1. rock-salt CdS in Fm-3m, temperature: 600, bands: hse06, carriers: holes, doping: 21: AMSET (r²SCAN's bands fitted to HSE06's, with spin-orbit coupling) Seebeck coefficient α from AMSET at a p-type doping level of 10²¹ cm⁻³ and 600 K 197 uV/K, AMSET power factor S²σ at optimal hole doping at 600 K 291.8 μW/(cm K²), peak thermoelectric power factor (PF) for holes along the most favorable axis calculated with AMSET at 600 K 291.8 μW/(cm K²), AMSET p-type PF_best/PF_worst at 600 K and the optimal doping for the best axis 1.0, maximum p-type thermoelectric figure of merit at 600 K (assumed κL) 3.61